Computed values

* Zn2SrF6 (P-31m), +1% uniaxial strain along [1-100]: DFT-r2SCAN mean transverse strain -0.410 %
* Ni3PtBa2 (R-3m), -1% uniaxial strain along [0001]: DFT-r2SCAN mean transverse strain 0.385 %
* Sn2HfSSe5 (P3m1), -1.5% uniaxial strain along [1-100]: HSE06+D3 mean transverse strain 0.346 %
* wurtzite ZnS (P63mc), -1.5% uniaxial strain along [1-100]: DFT-r2SCAN mean transverse strain 0.434 %
* Nb2CuSb3 (P-4m2), -1.5% uniaxial strain along [001]: DFT-r2SCAN mean transverse strain 0.436 %
* SnPt2Rh (P4/mmm), +2.4% uniaxial strain along [110]: DFT-r2SCAN mean transverse strain -0.730 %
* ThCr2Si2-type Co2SmP2, +0.8% uniaxial strain along [001]: DFT-PBEsol mean transverse strain -0.202 %